First-principles data

| Formula | Symmetry | Functional | Remark | Result |
|---|---|---|---|---|
| SrNiZn | P-6m2 | r2SCAN meta-GGA | - | unit cell volume 66.72 Å³; number of atoms in the cell 3 |
| Ag1 N1 Ru1 Sr2 | P4/mmm | r²SCAN+SOC | - | unit cell volume 111.5 Å³; number of formula units Z 1 |
| I1 P1 Th1 | R-3m | rev-vdW-DF2 | - | unit cell volume (hexagonal axes, 18 atoms) 612.7 Å³ |
| Ni2 Ti1 | Immm | MEAM (force field) | doubtful: it relaxed to a cell whose proportions differ from the given one's by over 8% | unit cell volume 76.69 Å³; number of formula units Z 2 |
| Sn2 W1 | P6222 | r2SCAN meta-GGA | - | unit cell volume 174.2 Å³; number of formula units Z 3; volume per atom 19.35 Å³ |
| Ag3 Al3 Cu4 | P3m1 | PET-MAD-S 1.6 (machine-learned potential) | - | unit cell volume (Z = 1) 144.8 Å³ |
| antifluorite dilithium telluride | - | vdW-DF-cx | - | unit cell volume (12 atoms) 283.7 Å³ |
| N3 Sc1 Y2 | Immm | HSE06 hybrid DFT | - | unit cell volume (Z = 2) 161.9 Å³ |
| Cs1 I5 Tl4 | C2/m | DFT (PBE) | - | unit cell volume 1833 Å³; number of atoms in the cell 40 |
| CsGaSe2 | C2/c | HSE06 hybrid DFT | - | unit cell volume (16 atoms) 576.5 Å³ |
| RbSrBi | P4/nmm | r²SCAN+rVV10 | - | unit cell volume 281.5 Å³; number of atoms in the cell 6; volume per atom 46.91 Å³ |
| Pb4SSeTe2 | R-3m | DFT-LDA | - | unit cell volume (hexagonal axes, 24 atoms) 690.0 Å³ |